First-principles data

| formula | symmetry | functional | result |
|---|---|---|---|
| Cd2 Mg2 S3 Se1 | C2 | PBEsol | volume of the unit cell (16 atoms) 390.4 Å³ |
| As1 In2 P1 | P3m1 | PBEsol | cell volume V (8 atoms) 213.9 Å³ |
| monoclinic CsH2PO4 | P21/m | B3LYP | unit cell volume 249.0 Å³; number of formula units Z 2; volume per atom 15.56 Å³ |
| Ge3Si5 | Cmm2 | optB88-vdW | unit-cell volume (16 atoms) 346.3 Å³ |